Calculated properties

Formula  Space group  Theory  Result
Sc<sub>2</sub>WO<sub>6</sub>  #150  DFT-r2SCAN  computed least direct gap slope with log volume -1.62 eV; hydrostatic bulk modulus 171 GPa
Ag6AuF12  P-1  DFT-r2SCAN  computed least direct gap slope with log volume 1.10 eV; log moment slope with log volume -1.78; hydrostatic bulk modulus 43.5 GPa
bismuth selenochloride  #62  r2SCAN+rVV10  computed least direct gap slope with log volume -0.31 eV; hydrostatic bulk modulus 23.7 GPa
MnSbF<sub>4</sub>  #141  r2SCAN+U  computed least direct gap slope with log volume 1.77 eV; log moment slope with log volume 0.35; hydrostatic bulk modulus 62.3 GPa
half-Heusler TiIrAs  #216  DFT-r2SCAN  computed least direct gap slope with log volume -8.01 eV; hydrostatic bulk modulus 185 GPa